compound & symmetry & functional & unit cell volume [Å³] & number of atoms in the cell \\
\hline
ordered Cd$_{0.6}$Zn$_{0.4}$Se$_{0.2}$S$_{0.2}$Te$_{0.6}$ & Cm & GGA-PBEsol & 563.3 & 20 \\